{"formula": "La2NiCuCd4", "sg": "No. 38", "xc": "DFT-r2SCAN", "optical reflectivity R at 450 nm [%]": 57, "optical reflectivity R at 550 nm [%]": 63, "optical reflectivity R at 633 nm [%]": 60, "optical reflectivity R at 650 nm [%]": 59}
{"formula": "body-centered cubic Mo", "xc": "r2SCAN+rVV10", "bulk elastic modulus [GPa]": 279, "observed": "bulk modulus 272.5 GPa (300 K)"}